Calculated properties

Q: What does PET-OMat-S (machine-learned potential) give for Ni4Pd3 (space group I4/mmm)?
A: The minimum optical phonon frequency ω_min at the Γ point (imaginary modes negative) is 79.85 cm-1.

Q: What does r2SCAN+rVV10 give for Ir-site Ni in cubic IrPt3 (space group Pm-3m, #221) (site fraction 1/8)?
A: The electronic DOS in a window of about ±0.4 eV centered on the Fermi energy is 1.374 states/eV per atom.

Task: estimate the MS-PBEl result for monoclinic AuMnO2 (space group C2/m, #12) (same cell size and shape as AgMnO2).
Answer: magnetic moment 1.0 μB per atom

Task: estimate the DFT (r2SCAN) result for tetragonal AgCuGa2Se4 (space group I-4, #82) (at 300 kelvin).
Answer: frequency ω at which the normalized cumulative κL reaches 50% 24 cm-1 and frequency ω at which the normalized cumulative κL reaches 90% 82 cm-1

Q: What does r2SCAN+U and HSE06 give for tetragonal ZnCoGeO4 (space group P4122, #91)?
A: The C11 is 320 GPa, the C12 is 107 GPa, the C13 is 150 GPa, the C33 is 238 GPa, the C44 is 101 GPa and the C66 is 54.1 GPa.

Task: estimate the r2SCAN+rVV10 result for C30H16N4 (space group P-1).
Answer: electron effective mass mn* (density of states) 3.3 mₑ, effective density of states in the conduction band at room temperature 1.5e+20 cm^-3, energy separation between the two lowest conduction bands 2.25 eV, hole eff. mass 3.6 mₑ, effective hole mass for density of states calculations 4.7 mₑ and effective valence band density of states (300 K) 2.5e+20 cm^-3

Q: What does PET-OMat-S (machine-learned potential) give for hexagonal Sc2Ni2Te (space group P-6m2, #187)?
A: The volume is 20 A^3/atom.

Task: estimate the DFT (r2SCAN) result for monoclinic NiOF3 (space group C2/m, #12).
Answer: magnetic moment 0.4 μB per atom

Q: What does DFT (r2SCAN) give for a neutral N vacancy in Mg3WN4 (space group Pmn21)?
A: The M_tot(with vacancy) − M_tot(pristine) is 1 μ_B.

Q: What does DFT (r2SCAN) give for tetragonal LaNi3Ga4 (space group P4/mmm, #123)?
A: The ε′(633 nm) is -7.1 and the dielectric loss factor ε″ at 633 nm wavelength is 15.

Task: estimate the CCSD(T) embedded in RPA+ result for H migration by the interstitial mechanism in MgO (rock-salt, charge -1) (remark: this method missed its lab check).
Answer: migration barrier in all three dimensions 0.88 eV

Q: What does DFT (r2SCAN) give for La2NiCu3Si4 (space group P-4m2)?
A: The reflectance at 450 nm is 44 %, the reflectance at 550 nm is 44 %, the reflectance at 633 nm is 48 % and the reflectance at 650 nm is 49 %.

Task: estimate the DFT (r2SCAN) result for orthorhombic SrUS3 (space group Pnma, #62).
Answer: energy above the hull (EAH) 23 meV/atom, cohesive energy 5.31 eV per atom, crystallographic density Dx 5.72 g/cm³ and E_form (SOC) -2.096 eV per atom

Task: estimate the r2SCAN+rVV10 result for orthorhombic Ba3GaAs3 (space group Cmce, #64).
Answer: shortest Ga–As bond length 2.53 Å, shortest Ba–Ga bond length 3.26 Å and shortest Ba–As bond length 3.29 Å

Q: What does HSE06 + spin-orbit coupling give for Al0.0625Ga0.9375Sb/In0.875Al0.125As on In0.875Al0.125As(001)?
A: The conduction-band edge of In0.875Al0.125As above that of Al0.0625Ga0.9375Sb is -0.834 eV, the valence-band edge of Al0.0625Ga0.9375Sb above that of In0.875Al0.125As is 0.704 eV, the calculated energy gap of Al0.0625Ga0.9375Sb is 0.697 eV and the calculated energy gap of In0.875Al0.125As is 0.567 eV.

Q: What does hybrid DFT (HSE06) give for orthorhombic CaRhFeAsP (space group Imm2, #44) (+1.5% [010]/[001] shear strain)?
A: The electronic DOS in a window of about ±0.2 eV centered on the Fermi energy is 0.286 states/eV per atom.

Q: What does DFT (r2SCAN) give for Au2Zn2Al (space group Pmmn)?
A: The average Bader volume per Au atom is 25.2 Å^3, the average Bader volume per Zn atom is 14.0 Å^3 and the average Bader volume per Al atom is 8.0 Å^3.

Task: estimate the r2SCAN+rVV10 result for orthorhombic barium thiosilicate (Ba2SiS4) (space group Pnma, #62) (at 300 kelvin).
Answer: phononic part of the thermal conductivity 0.53 W m⁻¹ K⁻¹, κ_lat without phonon-isotope scattering 0.54 W m⁻¹ K⁻¹, phonon thermal conductivity for a grain size of 100 nm 0.48 W m⁻¹ K⁻¹, lattice thermal diffusivity αL 0.37 mm²/s, isochoric heat capacity per unit volume 1.43 MJ/(m³ K) and heat-capacity-weighted mean anharmonic linewidth relative to frequency (%) 6.4

Q: What does DFT (r2SCAN) give for monoclinic SrAlGeN3(010) surface (space group Cc, #9)?
A: The surface semilocal ionization energy is 4.61 eV and the semilocal electron affinity χ = E_vac − EC is 1.12 eV.

Task: estimate the r2SCAN on a learned potential's paths result for O vacancy (V_O) diffusion in triclinic ordered Hf0.5Ti0.5O2 (space group P-1, #2) (ion charge: -2, path: the easiest).
Answer: activation energy for migration 0.59 eV

Q: What does r2SCAN+U+rVV10 shifted to the HSE06 gap give for triclinic K2GaTiCl6 (space group P-1, #2)?
A: The index of refraction at 589 nm along a principal axis tilted 14° from b is 1.91, the refractive index nearly perpendicular to (100) at a wavelength of 589 nm is 1.94 and the index of refraction at 589 nm for light polarized 39° from the c-axis is 1.95.

Task: estimate the r2SCAN+D3(BJ) result for trigonal TiNb3S4Se4 (space group P3m1, #156) (pressure: 6 GPa).
Answer: lattice parameter along the a axis 3.341 Å, lattice parameter c 23.47 Å, crystallographic density Dx 5.641 g/cm³, nearest-neighbor distance averaged over all atoms 2.478 Å, minimum first-shell distance around Ti 2.387 Å and longest Ti–neighbour distance in the first coordination sphere 2.540 Å

Q: What does DFT (r2SCAN) give for amorphous B41N37H22 at 2.014 g/cm³ (remark: a learned potential made the glass)?
A: The static relative permittivity εr is 5.783.

Task: estimate the r2SCAN+rVV10 with the gap of HSE06, with independent particles result for tetragonal BiOS (space group I4/mmm, #139).
Answer: film extinction coefficient at 365 nm 0.50 and optical constant n of the film at a wavelength of 365 nm 2.94